DFT results

| Crystal | Symmetry | Case | Method | Result |
|---|---|---|---|---|
| Ni4HfSc2Ge2Si2 | Immm | - | r2SCAN meta-GGA | electric field gradient Vzz at Ge 8.53 ×10²¹ V/m²; Ge quadrupolar asymmetry parameter ηQ 0.27; size of the Ge NMR quadrupolar coupling CQ 40.4 MHz; highest Ge NQR frequency 6.70 MHz; electric field gradient Vzz at Si -1.99 ×10²¹ V/m²; Si quadrupolar asymmetry parameter ηQ 0.48 |
| Ti3S2Se2Te2 | P3m1 | - | r2SCAN+D3(BJ) | min. optical phonon freq. at Γ (imag. as negative) 22.60 1/cm |
| BaScBi | I4/mmm | - | r2SCAN+rVV10 | heat of formation -0.83 eV/atom |
| orthorhombic-I ZrO2 | - | electron transport | r2SCAN+SOC | highest power factor normalised by the relaxation time at 300 K 8.2 ×10¹⁰ W/(m K² s); highest power factor normalised by the relaxation time at 600 K 19 ×10¹⁰ W/(m K² s) |
| Al2BiYS6 | Pmn21 | - | r2SCAN meta-GGA | density 4.42 g/cm^3; cohesive energy (E_coh) 4.40 eV/atom |
| Ti4Cr2Ge5 | Ibam | - | r2SCAN meta-GGA | electronic DOS at the Fermi energy 0.59 per eV per atom |
| ZnY2O4 | C2/m | - | r2SCAN meta-GGA | Froehlich coupling parameter of the electron polaron 2.38; electron polaron binding energy 144 meV; polaron mass for electrons 0.93 m0; hole Fröhlich coupling constant 4.48; hole-polaron binding energy Eb 280 meV |
| CoInTiS3 | P21/m | - | r2SCAN meta-GGA | single-crystal elastic constant C11 41.3 GPa; single-crystal elastic constant C12 7.2 GPa; single-crystal elastic constant C13 19.6 GPa; single-crystal elastic constant C22 111 GPa; single-crystal elastic constant C23 20.2 GPa; single-crystal elastic constant C33 88.8 GPa |
| BiPd6Ca2 | C2/m | - | r2SCAN meta-GGA | absorption cross section per particle volume (C_abs/V) for a small sphere immersed in water, 400 to 700 nm 22 μm²/μm³; absorption cross section per particle volume (C_abs/V) for a small sphere immersed in water, 700 to 1350 nm 5.7 μm²/μm³ |
| 3R-NbS2 | - | +0.5% biaxial strain in the (0001) plane | rVV10 | min. optical phonon freq. at Γ (imag. as negative) 200.4 1/cm |
| Sn2SeS3 | R-3m | - | HSE06 hybrid DFT | calculated 1L band gap 2.05 eV |
| amorphous SiScSrTaON (20.4 at.% Si, 10.6 at.% Sc, 7.3 at.% Sr, 2.4 at.% Ta, 37.3 at.% O and 21.9 at.% N) | - | - | a learned potential | density 3.762 g/cm^3; atom density 74.546 atoms/nm³; ⟨CN_cation⟩ 5.060 |